DFT results

At the r2SCAN+rVV10 level, SnGe₃F₈ (space group C2, #5) shows a unit cell volume of 378.9 Å³ and a number of formula units Z of 2. According to PBEsol, Ba₆InGaO₁₀ (space group I4̄2m, #121) has a conventional cell volume of 618.7 Å³ and a number of formula units Z of 2. According to PBE, ordered Mg₀.₅Zn₀.₅ZrO₃ (space group R3, #146) has a unit cell volume (hexagonal axes) of 357.5 Å³ and a number of atoms in the cell of 30. At the r2SCAN level, ScVNiB6 (space group Pmma) shows a unit-cell volume (Z = 2) of 150.7 Å³.